DFT results

PBEsol+DMFT gives Ta3VPt8Ni4 (I222, #23) a γ of 23.78 mJ/(mol K²).
PBEsol+DMFT predicts that PtCo3 (Pm-3m, #221) (-2.4% biaxial strain in the (110) plane, other dimensions held) has a γ of 47.52 mJ/(mol K²).
PBEsol+DMFT gives Rh3VAs4 (Pm) a γ of 27.680 mJ/(mol K²).
PBEsol+DMFT predicts that Ni3Tl2SeS (R3m, #160) has a γ of 13.405 mJ/(mol K²).
PBEsol+DMFT gives Ti6InGaO2 (Amm2, #38) a γ of 19.12 mJ/(mol K²).
PBEsol+DMFT predicts that Sc4FeCo3 (I4/mmm, #139) has a γ of 12.480 mJ/(mol K²).
PBEsol+DMFT predicts that Ti5W4Al (P4/mmm, #123) has a γ of 33.40 mJ/(mol K²).
PBEsol+DMFT predicts that PdGa7 (Fm-3m, #225) has a γ of 7.992 mJ/(mol K²).
PBEsol+DMFT gives Pd2Au7 (P-31m, #162) a γ of 6.273 mJ/(mol K²).
PBEsol+DMFT gives the (1 0 0) surface of YNi4Sb2 (P4_2/mnm, #136) (3.7 Å film) a γ of 48.930 mJ/(mol K²).
PBEsol+DMFT predicts that BaMg2LaFe (P4/mmm, #123) (-1% biaxial strain in the (001) plane) has a γ of 13.115 mJ/(mol K²).
PBEsol+DMFT gives a thin (0001)-oriented layer of Ru2IrO6 (about 8 Å thick ({111} on the underlying cubic axes), with Se for the outermost O) a γ of 76.662 mJ/(mol K²).